{"formula": "C₁₄H₁₂O₈Zn₂", "sg": "I4₁/a", "xc": "r2SCAN+rVV10", "energy above hull (E_hull) [meV atom⁻¹]": 132, "cohesion energy [eV atom⁻¹]": 5.09, "crystallographic density D_x [g/cm³]": 2.21}
{"formula": "Na₄Cd₃(CO₃)₄(OH)₂", "sg": "P2₁/c", "xc": "r2SCAN+rVV10", "electron occupation of the 4d subshell per cadmium atom": 10, "normalized first moment of the occupied Cd 4d projected density of states about the VBM [eV]": -6.38, "electron occupation of the 1s subshell per hydrogen atom": 0.3, "normalized first moment of the occupied H 1s projected density of states about the VBM [eV]": -6.01, "electron occupation of the 2p subshell per carbon atom": 1.4, "normalized first moment of the occupied C 2p projected density of states about the VBM [eV]": -6.08}